Simulation summary

* anti-CdI2-type dititanium oxide (P-3m1): DFT (PBEsol) resistivity at 300 K of a square wire 8 nm wide 25.0 μΩ cm
* Cu10Te4S13 (I-42m): DFT (r2SCAN) (remark: the crystal is unstable) energy given off on taking up O2 3.59 eV per molecule
* copper chromium diselenide (R3m): DFT (r2SCAN) bulk modulus 83 GPa
* BeRu4Ta2As (P4/mmm): DFT (r2SCAN) net magnetic moment 0.07 μB per atom